First-principles data

[r2SCAN meta-GGA] tetragonal Sc3YGe2C in P4/mmm: calculated energy gap = 0.00 eV
[r2SCAN meta-GGA] tetragonal Al2Zn2Ba in I4/mmm: ΔEf = -0.28 eV/atom
[PET-OMat-S (machine-learned potential)] orthorhombic VTiW2O8 in Immm, +2.4% biaxial strain in (001), no Poisson relaxation (remark: not the ground state; doubtful: it relaxed to a cell whose proportions differ from the given one's by over 8%): energy relative to the unstrained structure = 21.16 meV atom⁻¹, average of the two in-plane principal stresses (tension taken as positive) = 11.43 GPa
[r2SCAN meta-GGA] tetragonal BiIn in P4/nmm, (001) biaxial strain, ε∥ = +0.5%: density of electronic states g(E) within roughly 0.4 eV on either side of the Fermi level = 0.329 states/eV per atom